Simulation summary

formula; symmetry; functional; result
SnPdTe₂; R3̄m, rhombohedral; PET-OMAD-S (machine-learned potential); volume of the conventional unit cell (hexagonal axes, Z = 3) 298.7 Å³
InGaAlN3; P3m1; LDA; "unit-cell volume 73.06 Å³; number of atoms in the cell 6"
anti-Ruddlesden-Popper Ca₄Sb₂O; -; PET-OMAD-S (machine-learned potential); unit cell volume (14 atoms) 346.8 Å³
WMo7N8; Cm; PBE; "volume of the unit cell 325.2 Å³; number of atoms in the cell 32; volume per atom 10.16 Å³"
Sr5Bi6NiO12Br6; Amm2; r2SCAN+rVV10; "cell volume V 1233 Å³; number of formula units Z 2"
VTiO₄; Pc, monoclinic; PBEsol; "unit cell volume (12 atoms) 120.5 Å³; volume per atom 10.04 Å³"
In₅Te₆; C2/m, monoclinic; r2SCAN; unit-cell volume (Z = 2) 685.0 Å³
Pd₂CsO₃; R3̄m, rhombohedral; HSE06; "cell volume V (hexagonal axes) 669.2 Å³; number of atoms in the cell 36"
Ni₃IrLu₂; R3̄m, rhombohedral; r2SCAN+rVV10; unit-cell volume (hexagonal axes, 18 atoms) 268.1 Å³
AlIn₂N₃; Imm2, orthorhombic; PET-OMat-S (machine-learned potential); conventional cell volume (Z = 2) 168.5 Å³
Pt₂Co₃Gd; P6/mmm, hexagonal; r2SCAN; "cell volume V 95.94 Å³; number of atoms in the cell 6; volume per atom 15.99 Å³"
Sr₂BaS₃; P3̄m1, trigonal; LDA; "cell volume 165.2 Å³; number of formula units Z 1"